Simulation summary

CdAlInGeSbAs₃ (space group P1)
functional: HSE
unit cell volume: 214.7 Å³
number of atoms in the cell: 8

MoCoGe (space group F-43m)
functional: r²SCAN
unit cell volume (Z = 4): 175.7 Å³

RhP2O6 (space group C2/c)
functional: r²SCAN
unit cell volume: 911.5 Å³
number of atoms in the cell: 72

Sr3CaNb2O9 (space group P21/c)
functional: r²SCAN
unit cell volume (60 atoms): 825.6 Å³

ZrTiN₂ (space group P6̄m2)
functional: GGA-PBEsol
unit cell volume: 42.20 Å³
number of formula units Z: 1

Cu2ScInS4 (space group P2221)
functional: r²SCAN
unit cell volume: 336.9 Å³
number of atoms in the cell: 16
volume per atom: 21.06 Å³

cubic perovskite lanthanum scandate (space group Pm3̄m)
functional: AM05
unit cell volume (5 atoms): 65.58 Å³
volume per atom: 13.12 Å³

Rh₂Ir (space group R3̄m)
functional: GGA-PBEsol
unit cell volume (hexagonal axes): 123.5 Å³
number of formula units Z: 3